Calculations on Nb$_{3}$Sb$_{2}$ (R$\bar{3}$m) (at 1 GPa) with PET-OMat-S (machine-learned potential) yield a volume of 21.4 Å³/atom.

With r²SCAN+rVV10, we obtain for Nb$_{3}$TeI$_{7}$ (P3m1) an enthalpy of formation of -0.68 eV per atom.

Calculations on Rb$_{2}$TiSe$_{3}$ (P$\bar{1}$) with r²SCAN+rVV10 yield a volume of 34.2 Å³/atom.

With DFT (r2SCAN), we obtain for MgIn$_{2}$F$_{4}$ (I4/mmm) a bandgap (r2SCAN, SOC not included) of 2.86 eV.

With DFT (r2SCAN), we obtain for EuRu$_{2}$CP (Cmcm) a G of 81 GPa and a tensile modulus of 210 GPa.

With DFT (r2SCAN), we obtain for Fe$_{5}$Ir (Cmmm) a magnetic moment of 2.44 μB per atom.

With DFT (r2SCAN), we obtain for MnCo$_{2}$Zn (P4/mmm) an average Bader charge of Mn of 0.50 e, an average Bader charge of Co of -0.29 e and an average Bader charge of Zn of 0.08 e.

Calculations on Nd$_{2}$CdGe$_{2}$ (P4/mbm) with DFT (r2SCAN) yield a volume of 24.4 Å³/atom.

Calculations on YScIn (I4mm) with DFT (r2SCAN) yield a product of resistivity and electron mean free path along the least favourable axis of 187 ×10⁻¹⁶ Ω m².

Calculations on the phosphorus vacancy (VP) in BaSi$_{7}$P$_{10}$ (P1) (1a site at x = 0.54, y = 0.17, z = 0.91, growth conditions giving the lowest defect formation energy) with r²SCAN with HSE06 band edges yield a ΔE$_{f}$(q = +1) with the Fermi energy at the VBM of 0.51 eV, a ΔE$_{f}$(q = 0) with the Fermi energy at the VBM of 1.25 eV and a ΔE$_{f}$(q = -1) with the Fermi energy at the VBM of 2.39 eV.

Calculations on Y$_{3}$GaAl$_{3}$P$_{7}$ (R3m) with hybrid DFT (HSE06) yield a calculated lowest direct bandgap of 2.102 eV.

With DFT (r2SCAN), we obtain for LiCrHfSe$_{4}$ (P2/m) a magnetic moment of 0.00 μB per atom.

With hybrid DFT (HSE06), we obtain for the CuAuSe$_{4}$(100) surface (P2$_{1}$/m) (outermost layer Cu, subsurface Se, from the bulk band edges) a VBM depth below vacuum of 4.87 eV.

With DFT (r2SCAN), we obtain for HfRh (Pnma) a hafnium electric field gradient (V$_{zz}$) of 17.9 ×10²¹ V/m², a Hf quadrupolar asymmetry parameter η$_{Q}$ of 0.06, a magnitude of e²qQ/h at the Hf site of 1458 MHz, a highest NQR transition frequency for Hf of 312 MHz, a rhodium electric field gradient (V$_{zz}$) of -6.45 ×10²¹ V/m² and a Rh quadrupolar asymmetry parameter η$_{Q}$ of 0.49.

With revPBE+D3, we obtain for IrSe$_{2}$ (Pnma) an enthalpy of formation of -0.33 eV per atom.

With rev-vdW-DF2, we obtain for pyrochlore Lu$_{2}$Ti$_{2}$O$_{7}$ (Fd$\bar{3}$m) (uniaxial strain ∥ [001]: +0.5%) a calculated lowest direct bandgap of 2.646 eV.

With r²SCAN+rVV10 with HSE06 band edges, we obtain for interstitial H in MgCdTe2 (Cm) (in the growth that favours it most) a ΔE$_{f}$(q = +1) with the Fermi energy at the VBM of 0.95 eV and a ΔE$_{f}$(q = -1) with the Fermi energy at the VBM of 3.30 eV.

Calculations on p-type transport in Ag$_{3}$SbS$_{4}$ (I$\bar{4}$2m) with HSE06 with spin–orbit coupling yield a Seebeck coefficient (1e+18 cm⁻³ doping, 600 K) of 721 μV K⁻¹, a Seebeck coefficient (1e+19 cm⁻³ doping, 600 K) of 523 μV K⁻¹, a Seebeck coefficient (1e+20 cm⁻³ doping, 600 K) of 328 μV K⁻¹ and a Seebeck coefficient (1e+21 cm⁻³ doping, 600 K) of 150 μV K⁻¹.

With r²SCAN+D3(BJ), we obtain for ScYO$_{3}$ (P2$_{1}$/m) a minimum optical phonon frequency ω$_{min}$ at the Γ point (imaginary modes negative) of -142.4 cm^-1, a relative permittivity ε$_{r}$ (electronic contribution, averaged over directions) of 3.994 and a long-wavelength index of refraction (isotropic average) of 1.998.

Calculations on Pd(BF$_{4}$)F (C2/c) with r²SCAN+rVV10 yield an electron effective mass of 11.00 mₑ.

With r²SCAN+U, we obtain for NiGeTeO$_{6}$ (P$\bar{3}$1c) (evaluated at temperature T = 300 K) a frequency at 50% cumulative lattice thermal conductivity of 80 cm^-1 and a frequency at 90% cumulative lattice thermal conductivity of 214 cm^-1.

With r²SCAN+U+rVV10, we obtain for Cs$_{6}$Fe$_{2}$O$_{5}$ (C2/m) an average Bader charge of Cs of 0.77 e, an average Bader charge of Fe of 1.14 e and an average Bader charge of O of -1.38 e.

Calculations on In$_{2}$Ga$_{2}$S$_{5}$Se (C2) with DFT (PBEsol) yield a B$_{0}$ of 81 GPa.

Calculations on hexagonal InGaO$_{3}$ (P6$_{3}$/mmc) with DFT (r2SCAN) yield a Fröhlich coupling constant α$_{h}$ of 3.3 and a Frohlich parameter (electron) of 1.0.